Calculated properties

Calculations on Al2Te3Se2 [Cm] with PET-OMAD-S (machine-learned potential) yield a ΔH_mix relative to Al₂Se₅ (I4/m) and Al₂Te₅ (I4/m) of 64.72 meV per atom.